{"compound": "rock salt TiN", "space_group": "Fm-3m, cubic", "method": "AM05", "unit cell volume [Å³]": 74.18, "number of atoms in the cell": 8, "volume per atom [Å³]": 9.273}
{"compound": "ZrSnGe2O8", "space_group": "C222, orthorhombic", "method": "rigid-ion Morse (force field)", "unit cell volume [Å³]": 287.9, "number of formula units Z": 2}
{"compound": "Sr2HfSiO6", "space_group": "Fm-3m, cubic", "method": "r²SCAN+rVV10", "cell volume V (40 atoms) [Å³]": 460.0}
{"compound": "Sc2Ir3PdSi4", "space_group": "P-4m2", "method": "DFT (PBEsol)", "volume of the conventional unit cell [Å³]": 156.9, "number of atoms in the cell": 10, "volume per atom [Å³]": 15.69}
{"compound": "Pd5Pb7", "space_group": "I4mm, tetragonal", "method": "SG4", "unit-cell volume (Z = 2) [Å³]": 540.6, "volume per atom [Å³]": 22.52}
{"compound": "C9H8BrNTe", "space_group": "P-1, triclinic", "method": "rVV10", "unit cell volume [Å³]": 485.4, "number of formula units Z": 2}
{"compound": "VW3", "space_group": "Fm-3m, cubic", "method": "SOGGA", "unit-cell volume (Z = 4) [Å³]": 238.9, "volume per atom [Å³]": 14.93}
{"compound": "Cs2PtI6", "space_group": "Fm-3m", "method": "DFT (r2SCAN)", "unit cell volume [Å³]": 1548, "number of formula units Z": 4}